DFT results

r²SCAN+U gives CsVMoF6 (Imma, No. 74) a mean electron mass of 1.70 electron masses.

GLLB-SC predicts that AgGaS2 (AGS) (P3m1, No. 156) (-1.5% uniaxial strain along [11-20]) (remark: doubtful: the cells may differ in a second way, such as a distortion that only some of them made, so their differences needn't come from the stated change) has a mean electron mass of 0.16 electron masses.

r²SCAN+U gives Fr3Ni2F7 (I4/mmm) a mean electron mass of 5.70 electron masses.

HISS predicts that C3H12AlN (R3m, No. 160) (at 1 GPa) (remark: doubtful) has a mean electron mass of 1.57 electron masses.